DFT results

## tetragonal ZrTaGe2Sb2 (space group P4mm)
r²SCAN results
Ge–Ge nearest-neighbor distance: 2.67 Å
shortest Ta–Ge distance: 2.76 Å
shortest Zr–Ge distance: 2.87 Å
shortest Ta–Sb distance: 2.91 Å
shortest Zr–Sb distance: 2.94 Å

## Lu3PO3 (space group C2/m)
r²SCAN results
electron DOS mass mde: 11 m₀
NC (300 K): 9.4e+20 per cm³
energy difference between the first and second conduction bands: 0.38 eV
hole effective mass mh*: 0.40 m₀
effective hole mass for density of states calculations: 1.5 m₀
300 K effective density of valence-band states NV: 4.6e+19 per cm³

## ScTeSe (space group C2/m)
r²SCAN results
crystal density: 5.29 g/cm^3
cohesive energy: 4.32 eV atom⁻¹

## HgTi2I6 (space group C2/m)
r2SCAN+SOC results
titanium orbital moment m_orb for the [−0.13 0 1] spin direction: -0.031 μ_B
orbital magnetic moment of titanium with spins along the b axis: -0.050 μ_B

## rhombohedral Ba2Pd6GaB (space group R-3m)
r²SCAN results
CIE L*: 77
CIE a*: 0.00
color parameter b*: 3
metric chroma C*ab: 3

## NaBa4Re3O12 (space group Im-3m)
r²SCAN results
asymmetry parameter η of the Re EFG tensor: 0.00
magnitude of e²qQ/h at the Re site: 1332 MHz
highest-frequency Re NQR line: 400 MHz

## NbRu (101) [P4/mmm]/Pd (110) [Fm-3m]
r2SCAN+rVV10 results
work of separation: 4.74 J m⁻²
shortest interatomic distance across the interface: 2.44 Å
contact potential Vc: -0.51 eV

## monoclinic Mg3Cd2Zn2O7 (space group Cm), neutral magnesium vacancy (V_Mg) (site 1 of 3), 42-atom cell, from the pure elements
MACE-MPA-0 (machine-learned potential) results
formation enthalpy: 6.64 eV

## trigonal CaBiSbO6 (space group P-31c), CB electrons
r2SCAN+SOC results
thermopower at 900 K for a doping level of 1e+18 cm⁻³: -547 μV K⁻¹
thermopower at 900 K for a doping level of 1e+19 cm⁻³: -351 μV K⁻¹
thermopower at 900 K for a doping level of 1e+20 cm⁻³: -169 μV K⁻¹

## orthorhombic TaFe4Si (space group Cmc21), double counting: fixed, kelvin: 600
r2SCAN+DMFT at 600 K with a fixed double counting results
magnetic-ion PDOS normalized to the total DOS at the poorer DMFT gap edge (0 when the gap is absent or determined by a wide band): 0.00 %

## tetragonal Y2Pt4ZnSi3 (space group P-4m2)
r²SCAN results
Y 4d contribution to N(EF) in states per eV per Y atom: 0.65
Pt 5d contribution to N(EF) in states per eV per Pt atom: 0.34
Zn 3d contribution to N(EF) in states per eV per Zn atom: 0.014
Si 3p contribution to N(EF) in states per eV per Si atom: 0.33

## tetragonal actinium oxychloride (space group P4/nmm)
r²SCAN results
B/G: 2.06
longitudinal speed of sound: 4.05 km s⁻¹
shear sound velocity: 2.20 km s⁻¹
average speed of sound: 2.45 km s⁻¹
ΘD: 262 K
minimum lattice thermal conductivity κ_min: 0.61 W/(m K)

## trigonal HfNb3V8 (space group P3m1)
r²SCAN results
mean Bader effective charge QB of Hf: 1.08 e
mean Bader effective charge QB of Nb: 0.31 e
mean Bader effective charge QB of V: -0.25 e

## rhombohedral Na9Fe4Mo5O24(PO4) (space group R3m)
r2SCAN+U results
theoretical minimum direct band gap: 1.03 eV

## ScSe (100) [Fm-3m] contact on Cs2S (100) [Pnma]
r2SCAN+rVV10 with HSE06 band edges results
remark: this method failed a lab check: a barrier's change between two metals on one substrate
Schottky barrier Φn: 2.75 eV
Schottky barrier Φp: 0.463 eV

## monoclinic Cu3RuF8 (space group C2)
HSE06 results
theoretical minimum direct band gap: 0.09 eV

## tetragonal HfIr2Si2 (space group I4/mmm), on the lattice of HfNi2Si2
PBEsol results
lowest optical-branch frequency at the BZ center (negative for an imaginary mode): 110.1 cm-1

## CuWO4 (space group P21/c)
HSE06 results
theoretical energy band gap: 2.22 eV
lab value: CuWO4 (P-1): band gap = 2.25 eV

## monoclinic Li2CrCl4 (space group C2/m)
r2SCAN+U results
shortest Cr–Cl distance: 2.40 Å
shortest Li–Cl distance: 2.53 Å

## rhombohedral Mg8Hg4Ti8O11 (0001) (space group R-3m)
r²SCAN results
surface energy per unit area: 0.21 J m⁻²

## monoclinic Na2BeB2O5 (space group P21)
HSE06 results
theoretical minimum direct band gap: 5.31 eV

## monoclinic MgCdZn4P4 (space group C2/m)
r²SCAN results
mixing energy relative to MgZn2P2 and CdZn2P2 in the P-3m1 structure: 5.689 meV atom⁻¹

## rhombohedral PdPt4 (space group R-3m)
r²SCAN results
formation energy: -0.01 eV atom⁻¹

## hexagonal tantalum digermanide (space group P6422), on the lattice of TaSi2
PBEsol results
remark: doubtful
density of electronic states g(E) within roughly 0.2 eV on either side of the Fermi level: 0.350 states/eV per atom